First-principles data

With r²SCAN+rVV10, we obtain for LaNaRb2Cl6 [P21/c, #14] a conventional cell volume of 613.2 Å³ and a number of atoms in the cell of 20.
Calculations on Ir2CoCaSi2 [Cmmm, #65] with r2SCAN yield a conventional cell volume of 182.6 Å³ and a number of formula units Z of 2.
Calculations on Ti2ZrN3I3 [Pmmn, #59] with PBE yield a conventional cell volume of 452.5 Å³ and a number of formula units Z of 2.
With PBEsol, we obtain for Hf3Zr3Ir4Cu2 [C2/m] (remark: doubtful: it relaxed to a cell whose proportions differ from the given one's by over 8%) a conventional cell volume (24 atoms) of 408.8 Å³.
Calculations on bismuth oxyiodate [Pca21, #29] with vdW-DF3-opt2 yield a conventional cell volume of 355.7 Å³ and a number of formula units Z of 4.
With rVV10, we obtain for ordered InSbS1.5Te1.5 [R-3m, #166] a conventional cell volume (hexagonal axes, 30 atoms) of 841.9 Å³.
Calculations on wurtzite gallium nitride with RPBE yield a conventional cell volume (4 atoms) of 48.70 Å³.
Calculations on In2BaSe2Te2 [Cccm, #66] with r²SCAN+D3(BJ)-ATM yield a conventional cell volume (28 atoms) of 980.5 Å³.
Calculations on BaPt [P63/mmc] with PBE yield a conventional cell volume of 124.2 Å³, a number of atoms in the cell of 4 and a volume per atom of 31.04 Å³.
Calculations on Li2CuW2O8 [P-1] with PBE yield a conventional cell volume (13 atoms) of 146.5 Å³ and a volume per atom of 11.27 Å³.
With LDA, we obtain for Ga2CuZr [P4/nmm, #129] a conventional cell volume of 126.3 Å³ and a number of formula units Z of 2.
Calculations on ThNb2N4 [Cmcm] with r2SCAN yield a conventional cell volume of 347.2 Å³, a number of formula units Z of 4 and a volume per atom of 12.40 Å³.
Calculations on PtSn2S3Se3 [P3m1, #156] with rVV10 yield a conventional cell volume (9 atoms) of 212.0 Å³ and a volume per atom of 23.56 Å³.
With SevenNet-l3i5 (machine-learned potential), we obtain for alpha-cristobalite germanium dioxide [P41212, #92] a conventional cell volume of 189.7 Å³ and a number of formula units Z of 4.
Calculations on IrV6Ge [Pm-3, #200] with r2SCAN yield a conventional cell volume (8 atoms) of 107.0 Å³.
With SCAN, we obtain for InB2 [P6/mmm] a conventional cell volume of 34.48 Å³ and a number of atoms in the cell of 3.
Calculations on Sn4ZnAlIn4Mg2 [I222, #23] with r2SCAN yield a conventional cell volume (Z = 2) of 595.7 Å³.
With rVV10, we obtain for Mo3SnSSe7 [P3m1, #156] a conventional cell volume of 266.1 Å³ and a number of formula units Z of 1.
With PET-OMAD-S+D3(BJ) (machine-learned potential), we obtain for SiGe4C3 [I-42m, #121] a conventional cell volume of 219.3 Å³, a number of atoms in the cell of 16 and a volume per atom of 13.71 Å³.
With r2SCAN, we obtain for ScMgSmO4 [Pnma, #62] a conventional cell volume of 327.0 Å³, a number of formula units Z of 4 and a volume per atom of 11.68 Å³.
With PET-OMat-S (machine-learned potential), we obtain for Au4Pt4Zr [I4/mmm, #139] a conventional cell volume of 306.0 Å³, a number of atoms in the cell of 18 and a volume per atom of 17.00 Å³.
With PBE, we obtain for AuInTe [P63/mmc, #194] (remark: doubtful: it relaxed to a cell whose proportions differ from the given one's by over 8%) a conventional cell volume (Z = 2) of 177.7 Å³.
Calculations on AlBN2 [R3m, #160] with rev-vdW-DF2 yield a conventional cell volume (hexagonal axes) of 99.72 Å³ and a number of formula units Z of 3.
With PET-OMAD-S+D3(BJ) (machine-learned potential), we obtain for GeGaAsTe [P3m1] (remark: doubtful: it relaxed to a cell whose proportions differ from the given one's by over 8%) a conventional cell volume of 97.41 Å³ and a number of atoms in the cell of 4.